Calculated properties

Q: What does r²SCAN+rVV10 give for ZnGaAlSe4 (space group I-4)?
A: The total magnetic moment is 0.00 μB per formula unit.

Q: What does r²SCAN+rVV10 give for tetragonal SiO₂ (space group P4nc)?
A: The total magnetic moment is 0.00 μB per formula unit.

Q: What does r²SCAN+rVV10 give for tetragonal BiPO₄ (space group I4₁/amd)?
A: The total magnetic moment is 0.00 μB per formula unit.

Q: What does PBEsol give for Co7Ga (space group I4/mmm) (remark: another spin order may be lower)?
A: The total magnetic moment is 9.74 μB per formula unit.

Task: estimate the r2SCAN result for orthorhombic Al₆Fe₅ (space group Immm) (remark: other calculations of this phase find no net moment).
Answer: total magnetic moment 7.53 μB per formula unit

Task: estimate the r2SCAN result for cubic TiMnPr₂O₆ (space group Fm3̄m) (remark: not the ground state).
Answer: total magnetic moment 6.48 μB per formula unit

Task: estimate the r2SCAN result for trigonal ReBiCs₂O₆ (space group P3m1).
Answer: total magnetic moment 0.00 μB per formula unit

Task: estimate the r2SCAN result for orthorhombic Y₂SrBaS₅ (space group Cmcm).
Answer: total magnetic moment 0.00 μB per formula unit

Q: What does HSEsol give for tetragonal AlLiGeSe₄ (space group I4̄)?
A: The total magnetic moment is 0.00 μB per formula unit.

Task: estimate the r2SCAN result for monoclinic Nb₅N₇ (space group C2/m).
Answer: total magnetic moment 0.00 μB per formula unit

Task: estimate the r2SCAN result for orthorhombic La₇GeN₅ (space group Cmcm).
Answer: total magnetic moment 0.57 μB per formula unit

Q: What does LDA give for VPd6CuAu (space group Cm) (remark: another spin order may be lower)?
A: The total magnetic moment is 0.52 μB per formula unit.

Task: estimate the r²SCAN+rVV10 result for orthorhombic InPt₂Sb (space group Pmn2₁).
Answer: total magnetic moment 0.00 μB per formula unit

Q: What does r2SCAN give for orthorhombic MgCa₂P₂ (space group Cmc2₁)?
A: The total magnetic moment is 0.00 μB per formula unit.

Q: What does rev-vdW-DF2 give for rhombohedral MnPTe₃ (space group R3̄) (remark: other calculations of this phase find no net moment)?
A: The total magnetic moment is 1.65 μB per formula unit.

Q: What does r²SCAN+U give for triclinic W₁₂GaY₁₁O₄₈ (space group P1) (remark: the magnetic order is undecided)?
A: The total magnetic moment is 12.00 μB per formula unit.

Task: estimate the PBEsol result for rutile FeF₂ (space group P4₂/mnm).
Answer: total magnetic moment 0.00 μB per formula unit

Q: What does r2SCAN give for antiperovskite InLu₃N?
A: The total magnetic moment is 0.00 μB per formula unit.

Task: estimate the r2SCAN result for tetragonal Na₄LiC₃N₅ (space group I4mm).
Answer: total magnetic moment 0.00 μB per formula unit

Task: estimate the r2SCAN result for orthorhombic AlCoSc (space group Pnma).
Answer: total magnetic moment 0.00 μB per formula unit

Q: What does r2SCAN give for tetragonal Ti₃MnN₄ (space group P4/mmm)?
A: The total magnetic moment is 0.00 μB per formula unit.

Task: estimate the HSE06+D3 result for tetragonal AlInCu₂Te₄ (space group I4̄).
Answer: total magnetic moment 0.00 μB per formula unit

Q: What does r²SCAN+rVV10 give for rhombohedral Sn₄Sb₃ (space group R3̄m)?
A: The total magnetic moment is 0.00 μB per formula unit.

Task: estimate the r2SCAN result for trigonal Ca₄Sr₂N₃Cl₃ (space group P3̄m1).
Answer: total magnetic moment 0.00 μB per formula unit